Simulation summary

formula  symmetry  functional  magnetic ions' share of the states at the poorer edge of the gap by DMFT, taken as 0 if there is no gap or a wide band sets it [%]  mean lasting moment of the Fe atoms by DMFT [μB]
ScZrFe4  F-43m  r²SCAN+DMFT at 600 K with a fixed double counting  0.00  0.86